Simulation summary

Y3As2 in R-3m | MACE-MPA-0 (machine-learned potential) | volume of the unit cell (hexagonal axes, 15 atoms): 419.0 Å³
SrGe(BO3)2 in R-3, rhombohedral | DFT (r2SCAN) | conventional cell volume (hexagonal axes): 324.6 Å³ | number of atoms in the cell: 30 | volume per atom: 10.82 Å³